DFT results

Q: What does HSE06 give for Si replacing Ga complexed with Cd replacing Ga in hexagonal GaN (remark: shallow levels aren't counted)?
A: The q_max (most positive stable charge) is 1 e and the minimum stable defect charge q is 0 e.